First-principles data

DFT-HSE06 run on InAl3Sb4 in I-42m finished: calculated band gap = 1.60 eV
DFT-r2SCAN run on orthorhombic Ba₄Mn₆BiSbAs₆ in Immm, (001)-oriented surface finished: surface energy σ = 0.69 J/m2